Simulation summary

[r²SCAN] VW [Fd3̄m]: volume of the conventional unit cell = 233.2 Å³, number of formula units Z = 8
[SevenNet-0 (machine-learned potential)] AgF₃Rb [Pm3̄m]: volume of the conventional unit cell (Z = 1) = 86.97 Å³
[rev-vdW-DF2] IrPb₂Sr [Cmcm]: volume of the conventional unit cell = 415.0 Å³, number of formula units Z = 4, volume per atom = 25.94 Å³
[LDA] AlS₂Sc₄Se [P2/m]: volume of the conventional unit cell (8 atoms) = 144.7 Å³, volume per atom = 18.09 Å³